At the DFT-r2SCAN level, Y-124 [Cmmm] (remark: may be too low, without LO-TO splitting) shows a maximum phonon frequency of 613 cm^-1.
According to DFT-r2SCAN, the 193Ir Mössbauer parameters of SrHfTiIr2 [I-4m2] has an iridium isomer shift referenced to metallic iridium of 2.75 mm/s.
At the r2SCAN+rVV10 level, SrCaSn2S4 [P2/m] shows a formation energy from the elements of -1.40 eV per atom.
According to r2SCAN+U, BiV5O10 [C2/m] has an occupation n_2p per O atom of 4.9 and an O 2p-band center vs. VBM (occupied states) of -4.59 eV.
At the DFT (LDA) level, Nb4Ru5Zn(101) surface [P4/mmm] (thickness t = 12.3 Å) (remark: doubtful: it includes the strain energy of another functional's geometry) shows a surface energy per unit area of 3.08 J/m2.
According to DFT-r2SCAN, CaNi6Al12 [R-3m] has a product of resistivity and electron mean free path along the least favourable axis of 83.1 ×10⁻¹⁶ Ω m².
At the r2SCAN+SOC level, Fe2CoNi5 [Pbam] shows a magnetocrystalline anisotropy constant of 0.052 MJ/m³, an anisotropy energy E_ani of 0.0035 meV per magnetic atom, a μ₀H_K of 0.086 T, a κ (magnetic hardness) of 0.17, a theoretical maximum energy product of 98 kJ/m³ and a magnetic polarization J (spin only) of 1.52 T.
At the PET-OMAD-S (machine-learned potential) level, Sc2MoB6 [P6/mmm] shows an incompressibility of 212 GPa.
At the DFT-r2SCAN level, Hf3Zr3GaBi2 [P-62m] shows a Fermi-level density of states g(EF) in the presence of SOC of 0.30 per eV per atom.
At the DFT-PBEsol level, Ti4AlGaO2 [P-3m1] (superlattice period 2 + 2) shows a DOS near EF (about ±0.4 eV) of 0.575 states/eV per atom.
According to r2SCAN+U, NaCeF4 [I4_1/amd] has an effective electron mass in the c direction of 31 mₑ.
At the r2SCAN+rVV10 level, Rb4LaU3Te8 [R-3m] shows a net magnetization of 0.17 T.
According to r2SCAN with HSE06's shift, Se0.5As0.29Ge0.21 glass (remark: a learned potential made the glass; this method failed a lab check: Tauc gap, between like materials) has a calculated Tauc-plot optical bandgap of 1.454 eV.
At the DFT-r2SCAN level, Sr3CuIrO6 [C2/c] (at 300 K) shows a median free path of the heat carriers of 30 nm, a v_median of heat-carrying phonons of 2.7 km/s and a thermal-conductivity-weighted median phonon lifetime of 10 ps.
At the DFT-r2SCAN level, Ti3NbIn2 [Cmmm] shows an unscreened Drude plasma energy of 1.96 eV, an unscreened plasma energy (minimum over polarisation directions) of 1.78 eV, a first (lowest) plasmon energy of 14.72 eV, a fraction of incident sunlight absorbed by an opaque specimen of 43 %, a T_vis of a 10 nm film of 21 % and a width of the photon-energy range with hyperbolic dispersion of 0.00 eV.
According to r2SCAN+rVV10, Rb3AgS2 [R-3c] has a formation energy from the elements of -1.03 eV per atom.
At the r2SCAN with HSE06 band edges level, a V_O center in Ca2Pt3O8 [R-3m] (equilibrated with the material's decomposition phases, lattice site 6c (0, 0, 0.1)) (remark: further charges may be stable) shows a defect formation energy ΔHD,q (q = 0, EF = EV) of 1.55 eV, a defect formation energy ΔHD,q (q = -1, EF = EV) of 3.19 eV and a defect formation energy ΔHD,q (q = -2, EF = EV) of 5.23 eV.
According to DFT-r2SCAN, bixbyite ytterbium oxide has a stiffness coefficient c11 of 234 GPa, a stiffness coefficient c12 of 116 GPa and a stiffness coefficient c44 of 76.6 GPa.
At the DFT-PBEsol level, dihafnium sulfide [P6_3/mmc] shows an elastic constant C44 of 105.9 GPa, a Hill-averaged Poisson ratio of 0.263, a vL (polycrystal) of 4.715 km/s, a polycrystalline transverse sound velocity of 2.673 km/s and a Debye characteristic temperature from elastic data of 332.5 K.
According to DFT-r2SCAN, kesterite Cu2BeSnSe4 has an αe of 0.110, an electron polaron binding energy Ep of 3.3 meV, an electron polaron mass of 0.10 mₑ, a Fröhlich electron-phonon coupling parameter for holes of 0.308, a stabilisation energy of the hole polaron of 9.2 meV and an effective LO phonon energy ħω_LO of 30 meV.
At the DFT-r2SCAN level, copper germanium sulfide [Cmc2_1] (at 300 kelvin) shows a κL along a in a single 100 nm grain of 2.8 W/m-K, a lattice thermal conductivity along the b axis within a single 100 nm grain of 2.7 W/m-K and an intragrain lattice thermal conductivity along c for a grain size of 100 nm of 3.1 W/m-K.
At the DFT-r2SCAN level, Rb4KH5 [R-3m] (remark: doubtful) shows an electron effective mass of 0.50 mₑ.
According to r2SCAN+rVV10, PtVSe5 [Cmcm] has a plasma energy ħω_p of 3.21 eV, a Fermi-surface rms average of vF of 6.48 ×10⁵ m/s, a ρ0 × λ of 32.8 ×10⁻¹⁶ Ω m², a smallest principal plasma frequency of 0.63 eV, a maximum plasma frequency of 4.21 eV and a ρλ along the most favorable axis of 20.0 ×10⁻¹⁶ Ω m².
At the r2SCAN+rVV10 level, BaCuBi2 [Cmcm] shows an imaginary dielectric function ε2 (interband only) at 3 eV of 12 and an imaginary dielectric function ε2 (interband only) at 5 eV of 7.7.